First-principles data

SnBa$_{3}$S$_{4}$O (space group R3m, #160) by PBEsol+U -> volume of the unit cell (hexagonal axes) 792.7 Å³, number of formula units Z 3
Heusler AlFe$_{2}$Mn by PBE -> volume of the conventional unit cell 183.8 Å³, number of atoms in the cell 16, volume per atom 11.49 Å³
MoW$_{3}$ (space group Pm$\bar{3}$n, #223) by MACE-MPA-0 (machine-learned potential) -> unit cell volume 128.9 Å³, number of formula units Z 2
Pb$_{2}$V$_{3}$HfC$_{2}$ (space group P3m1, #156) by r2SCAN -> volume of the conventional unit cell (8 atoms) 121.7 Å³, volume per atom 15.22 Å³